{"compound": "LaMg4Al2", "space_group": "Cmmm, no. 65", "method": "r2SCAN", "average energy of a set of vacancies [eV]": 1.25}